DFT results

At the r2SCAN with spin–orbit coupling level, tetragonal Ca2MnRh4P3 (P-4m2) shows a magnetic anisotropy constant of 0.56 MJ/m³ and a magnetic anisotropy energy of 0.56 meV per magnetic atom.

At the r2SCAN+rVV10 level, (XeF2)(IF5) (I4/m) shows a hole mass (in the ab plane) of 3.0 m_e and a hole mass (along c) of 3.1 m_e.